Within DFT-r2SCAN, NdMnAsO (space group P4/nmm, tetragonal) is found to have an energy separation to the next valence band of the same spin of 0.00 eV.
Within r2SCAN+U, Cs2Li2CoO4 (space group P-1, triclinic) is found to have an energy separation to the next valence band of the same spin of 0.04 eV.